Computed values

| Formula | Symmetry | System | Method | Formation energy [eV/atom] |
|---|---|---|---|---|
| C3H9HgI3S | P21/c, no. 14 | - | r2SCAN+rVV10 | -0.23 |
| ZrAgGa | Amm2, no. 38 | - | r2SCAN | -0.37 |
| La2IrPt | P21/m, no. 11 | - | r2SCAN | -1.03 |
| BaAuS6 | P-1, no. 2 | - | r2SCAN+rVV10 | -0.58 |
| ScMn2 | Cmcm, no. 63 | - | r2SCAN | -0.13 |
| Zr6Fe0.25Pt0.75Sb2 | P-62m, no. 189 | substitutionally disordered alloy | r2SCAN | -0.75 |
| CaW2O6 | Pnma, no. 62 | - | r2SCAN | -2.54 |
| MgRh4Zn2Sn | P4/mmm, no. 123 | - | r2SCAN | -0.56 |